DFT results

| compound | symmetry | case | method | remark | result |
|---|---|---|---|---|---|
| spinel lithium zinc chloride | - | electron transport | HSE06 + SOC | - | Seebeck coefficient α for a doping density of 1e+18/cm³ at 900 K -551 uV/K; Seebeck coefficient α for a doping density of 1e+19/cm³ at 900 K -356 uV/K; Seebeck coefficient α for a doping density of 1e+20/cm³ at 900 K -181 uV/K |
| trisodium antimonate | #13 | free holes | r²SCAN + SOC | The holes are so heavy that they may hop rather than move in bands, which the calculation assumes | Seebeck coefficient α for a doping density of 1e+18/cm³ at 900 K 873 uV/K; Seebeck coefficient α for a doping density of 1e+19/cm³ at 900 K 674 uV/K; Seebeck coefficient α for a doping density of 1e+20/cm³ at 900 K 476 uV/K; Seebeck coefficient α for a doping density of 1e+21/cm³ at 900 K 276 uV/K |
| zinc germanium diarsenide | #115 | electron transport | r²SCAN + SOC | The undoped crystal's own electrons and holes change the coefficient by 10 μV/K or more up to 10¹⁹ per cm³ at 300 K, up to 10²⁰ at 600 K and up to 10²⁰ at 900 K, and the second set's often at heavier doping and lower temperature too. Those values hang on the overlap, and on giving electrons and holes the same relaxation time. r2SCAN can close a real gap | Seebeck coefficient α for a doping density of 1e+18/cm³ at 900 K -13 uV/K; Seebeck coefficient α for a doping density of 1e+19/cm³ at 900 K -19 uV/K; Seebeck coefficient α for a doping density of 1e+20/cm³ at 900 K -67 uV/K |
| La3TiAs5 | P63/mcm | electrons | HSE06 + SOC | - | Seebeck coefficient α for a doping density of 1e+18/cm³ at 900 K 24 uV/K; Seebeck coefficient α for a doping density of 1e+19/cm³ at 900 K 24 uV/K; Seebeck coefficient α for a doping density of 1e+20/cm³ at 900 K 24 uV/K; Seebeck coefficient α for a doping density of 1e+21/cm³ at 900 K 26 uV/K |
| C$_7$H$_7$MgNO$_6$ | #15 | electron transport | HSE06 + SOC | - | Seebeck coefficient α for a doping density of 1e+18/cm³ at 900 K -788 uV/K; Seebeck coefficient α for a doping density of 1e+19/cm³ at 900 K -589 uV/K; Seebeck coefficient α for a doping density of 1e+20/cm³ at 900 K -391 uV/K; Seebeck coefficient α for a doping density of 1e+21/cm³ at 900 K -193 uV/K |
| dibarium silicide | #62 | free holes | r²SCAN + SOC | The undoped crystal's own electrons and holes change the coefficient by 10 μV/K or more up to 10¹⁸ per cm³ at 300 K, up to 10¹⁹ at 600 K and up to 10²⁰ at 900 K, and the second set's often at heavier doping and lower temperature too. Those values, of which some even have their sign reversed, hang on the gap, and on giving electrons and holes the same relaxation time. r2SCAN usually makes a gap too narrow. HSE06 gives these bands a gap of 0.32 eV | Seebeck coefficient α for a doping density of 1e+20/cm³ at 900 K 202 uV/K; Seebeck coefficient α for a doping density of 1e+21/cm³ at 900 K 134 uV/K |
| Ca$_3$Ga$_2$As$_4$ | #58 | free holes | r²SCAN + SOC | The undoped crystal's own electrons and holes change the coefficient by 10 μV/K or more up to 10¹⁸ per cm³ at 600 K and up to 10¹⁹ at 900 K, and the second set's often at heavier doping and lower temperature too. Those values, of which some even have their sign reversed, hang on the gap, and on giving electrons and holes the same relaxation time. r2SCAN usually makes a gap too narrow. HSE06 gives these bands a gap of 0.77 eV | Seebeck coefficient α for a doping density of 1e+19/cm³ at 900 K 337 uV/K; Seebeck coefficient α for a doping density of 1e+20/cm³ at 900 K 203 uV/K; Seebeck coefficient α for a doping density of 1e+21/cm³ at 900 K 90 uV/K |
| tetragonal strontium molybdate(VI) | - | electron transport | r²SCAN + SOC | - | Seebeck coefficient α for a doping density of 1e+18/cm³ at 900 K -790 uV/K; Seebeck coefficient α for a doping density of 1e+19/cm³ at 900 K -592 uV/K; Seebeck coefficient α for a doping density of 1e+20/cm³ at 900 K -395 uV/K; Seebeck coefficient α for a doping density of 1e+21/cm³ at 900 K -206 uV/K |
| Y$_2$ZnS$_4$ | #62 | electron transport | r²SCAN + SOC | - | Seebeck coefficient α for a doping density of 1e+18/cm³ at 900 K -712 uV/K; Seebeck coefficient α for a doping density of 1e+19/cm³ at 900 K -514 uV/K; Seebeck coefficient α for a doping density of 1e+20/cm³ at 900 K -317 uV/K; Seebeck coefficient α for a doping density of 1e+21/cm³ at 900 K -133 uV/K |
| silver(I) selenite | #14 | electron transport | HSE06 + SOC | - | Seebeck coefficient α for a doping density of 1e+18/cm³ at 900 K -628 uV/K; Seebeck coefficient α for a doping density of 1e+19/cm³ at 900 K -430 uV/K; Seebeck coefficient α for a doping density of 1e+20/cm³ at 900 K -237 uV/K; Seebeck coefficient α for a doping density of 1e+21/cm³ at 900 K -75 uV/K |
| half-Heusler lithium zinc antimonide | - | electron transport | HSE06 + SOC | - | Seebeck coefficient α for a doping density of 1e+18/cm³ at 900 K -693 uV/K; Seebeck coefficient α for a doping density of 1e+19/cm³ at 900 K -499 uV/K; Seebeck coefficient α for a doping density of 1e+20/cm³ at 900 K -313 uV/K; Seebeck coefficient α for a doping density of 1e+21/cm³ at 900 K -163 uV/K |
| ScInSe$_3$ | #36 | free holes | HSE06 + SOC | - | Seebeck coefficient α for a doping density of 1e+18/cm³ at 900 K 614 uV/K; Seebeck coefficient α for a doping density of 1e+19/cm³ at 900 K 421 uV/K; Seebeck coefficient α for a doping density of 1e+20/cm³ at 900 K 233 uV/K; Seebeck coefficient α for a doping density of 1e+21/cm³ at 900 K 94 uV/K |
| Zn$_3$GaB$_6$PO$_{12}$ | #160 | electron transport | r²SCAN + SOC | - | Seebeck coefficient α for a doping density of 1e+18/cm³ at 900 K -589 uV/K; Seebeck coefficient α for a doping density of 1e+19/cm³ at 900 K -392 uV/K; Seebeck coefficient α for a doping density of 1e+20/cm³ at 900 K -208 uV/K; Seebeck coefficient α for a doping density of 1e+21/cm³ at 900 K -92 uV/K |
| RbAuBr$_3$ | #12 | electron transport | HSE06 + SOC | - | Seebeck coefficient α for a doping density of 1e+18/cm³ at 900 K -305 uV/K; Seebeck coefficient α for a doping density of 1e+19/cm³ at 900 K -356 uV/K; Seebeck coefficient α for a doping density of 1e+20/cm³ at 900 K -171 uV/K; Seebeck coefficient α for a doping density of 1e+21/cm³ at 900 K -55 uV/K |
| La2MgO4 | I4/mmm | electrons | r²SCAN + SOC | - | Seebeck coefficient α for a doping density of 1e+18/cm³ at 900 K -566 uV/K; Seebeck coefficient α for a doping density of 1e+19/cm³ at 900 K -369 uV/K; Seebeck coefficient α for a doping density of 1e+20/cm³ at 900 K -182 uV/K |
| Ba$_2$CuO$_2$F | #166 | free holes | r²SCAN + SOC | The holes are so heavy that they may hop rather than move in bands, which the calculation assumes | Seebeck coefficient α for a doping density of 1e+18/cm³ at 900 K 892 uV/K; Seebeck coefficient α for a doping density of 1e+19/cm³ at 900 K 694 uV/K; Seebeck coefficient α for a doping density of 1e+20/cm³ at 900 K 495 uV/K; Seebeck coefficient α for a doping density of 1e+21/cm³ at 900 K 295 uV/K |
| In$_2$SeS$_2$ | #109 | free holes | r²SCAN + SOC | - | Seebeck coefficient α for a doping density of 1e+18/cm³ at 900 K 803 uV/K; Seebeck coefficient α for a doping density of 1e+19/cm³ at 900 K 605 uV/K; Seebeck coefficient α for a doping density of 1e+20/cm³ at 900 K 407 uV/K; Seebeck coefficient α for a doping density of 1e+21/cm³ at 900 K 211 uV/K |
| Sr$_2$ZnO$_3$ | #62 | free holes | HSE06 + SOC | - | Seebeck coefficient α for a doping density of 1e+18/cm³ at 900 K 824 uV/K; Seebeck coefficient α for a doping density of 1e+19/cm³ at 900 K 625 uV/K; Seebeck coefficient α for a doping density of 1e+20/cm³ at 900 K 428 uV/K; Seebeck coefficient α for a doping density of 1e+21/cm³ at 900 K 236 uV/K |
| chalcopyrite CuAlSe2 | I-42d | holes | HSE06 + SOC | - | Seebeck coefficient α for a doping density of 1e+18/cm³ at 900 K 728 uV/K; Seebeck coefficient α for a doping density of 1e+19/cm³ at 900 K 530 uV/K; Seebeck coefficient α for a doping density of 1e+20/cm³ at 900 K 338 uV/K; Seebeck coefficient α for a doping density of 1e+21/cm³ at 900 K 171 uV/K |
| BeCdSn$_2$P$_4$ | #82 | free holes | HSE06 + SOC | - | Seebeck coefficient α for a doping density of 1e+18/cm³ at 900 K 656 uV/K; Seebeck coefficient α for a doping density of 1e+19/cm³ at 900 K 459 uV/K; Seebeck coefficient α for a doping density of 1e+20/cm³ at 900 K 270 uV/K; Seebeck coefficient α for a doping density of 1e+21/cm³ at 900 K 120 uV/K |
| BiInS$_3$ | #62 | free holes | r²SCAN + SOC | - | Seebeck coefficient α for a doping density of 1e+18/cm³ at 900 K 810 uV/K; Seebeck coefficient α for a doping density of 1e+19/cm³ at 900 K 619 uV/K; Seebeck coefficient α for a doping density of 1e+20/cm³ at 900 K 422 uV/K; Seebeck coefficient α for a doping density of 1e+21/cm³ at 900 K 227 uV/K |
| gallium sesquitelluride | #109 | electron transport | HSE06 + SOC | - | Seebeck coefficient α for a doping density of 1e+18/cm³ at 900 K -658 uV/K; Seebeck coefficient α for a doping density of 1e+19/cm³ at 900 K -460 uV/K; Seebeck coefficient α for a doping density of 1e+20/cm³ at 900 K -267 uV/K; Seebeck coefficient α for a doping density of 1e+21/cm³ at 900 K -95 uV/K |
| Cu2HgSnTe2S2 | Fmm2 | electrons | HSE06 + SOC | - | Seebeck coefficient α for a doping density of 1e+18/cm³ at 900 K -116 uV/K; Seebeck coefficient α for a doping density of 1e+19/cm³ at 900 K -186 uV/K; Seebeck coefficient α for a doping density of 1e+20/cm³ at 900 K -120 uV/K |
| ordered Ga$_{0.5}$Al$_{0.5}$Sb | #160 | free holes | r²SCAN + SOC | The undoped crystal's own electrons and holes change the coefficient by 10 μV/K or more up to 10¹⁸ per cm³ at 600 K and up to 10¹⁹ at 900 K, and the second set's often at heavier doping and lower temperature too. Those values hang on the gap, and on giving electrons and holes the same relaxation time. r2SCAN usually makes a gap too narrow. HSE06 gives these bands a gap of 0.81 eV | Seebeck coefficient α for a doping density of 1e+18/cm³ at 900 K 87 uV/K; Seebeck coefficient α for a doping density of 1e+19/cm³ at 900 K 362 uV/K; Seebeck coefficient α for a doping density of 1e+20/cm³ at 900 K 196 uV/K; Seebeck coefficient α for a doping density of 1e+21/cm³ at 900 K 78 uV/K |